DFT results

Formula  Space group  System  Method  Remark  Result
Sn4Pd15V  P4/mmm  -  r²SCAN  -  V 3d contribution to N(EF) in states per eV per V atom 0.98; Pd 4d contribution to N(EF) in states per eV per Pd atom 0.13; Sn 5s contribution to N(EF) in states per eV per Sn atom 0.023; Sn 5p contribution to N(EF) in states per eV per Sn atom 0.18
Cs2CuBr4  P4/mmm  -  r²SCAN+rVV10  -  electron DOS effective mass 18 m0; effective density of states in the conduction band at room temperature 1.9e+21 cm^-3; energy distance to the next-lowest conduction band with the same spin orientation 2.47 eV; hole effective mass mp* 6.2 m0; valence-band density-of-states effective mass 8.7 m0; effective density of states at the valence band edge at room temperature 6.4e+20 cm^-3
cubic antiperovskite Ca3GeO  Pm-3m  O on Ge's site, in the growth that favours it most  r²SCAN with HSE06 band edges  further charges may be stable  E_form at the VBM (q = +2) 3.29 eV; E_form at the VBM (q = +1) 2.79 eV; E_form at the VBM (q = 0) 3.03 eV
CdMg3O4  P-43m  -  GGA-PBEsol  -  formation energy from the elements -2.22 eV per atom
SnCo4Sb12  Im-3  -  r²SCAN  metallic, and in good metals electrons carry most of the heat  Pugh ratio (K/G) 1.70; longitudinal acoustic velocity 4.53 km s⁻¹; sound velocity vT (shear mode) 2.60 km s⁻¹; Debye-averaged speed of sound 2.89 km s⁻¹; characteristic Debye temperature Θ 305 K; theoretical minimum κL 0.68 W/(m·K)
LaOF(100)/SrTiO3(110) stack, lattice match 3  -  -  r²SCAN+rVV10 with HSE06 band edges  -  valence-band edge of LaOF above that of SrTiO3 0.331 eV; conduction-band edge of LaOF above that of SrTiO3 3.39 eV
perovskite GaYO3  -  neutral oxygen vacancy, O-rich growth conditions, 4c site at fractional coordinates (0.47, 0.25, 0.61)  r²SCAN  -  unrelaxed defect formation energy 6.03 eV; change in net magnetisation 0.0 μB
AgCsI2  P4/nmm  -  HSE  -  theoretical bandgap 2.34 eV
CaGe2As2  P-1  -  r²SCAN  -  net spin moment 0.00 μB per atom
YLiI4  P2/m  -  r²SCAN+rVV10  -  in-plane conduction-band effective mass 0.66 m0; electron DOS effective mass 1.7 m0; effective density of states in the conduction band at room temperature 5.5e+19 cm^-3; ΔE to next CB 1.32 eV; hole effective mass mp* 1.3 m0; effective mass of holes within the layers 2.6 m0
Pd21Ge8  I41/a  (101) surface, ending in Pd over Pd3Ge  r²SCAN  -  average surface stress (fxx + fyy)/2 (positive in tension) 1.3 N/m
Ba2SnSbP  P21/m  -  HSE06 + SOC  -  Seebeck coefficient α without doping (third most conductive axis, T = 300 K) -155 uV/K; Seebeck coefficient α without doping (third most conductive axis, T = 600 K) -132 uV/K; Seebeck coefficient α without doping (third most conductive axis, T = 900 K) -127 uV/K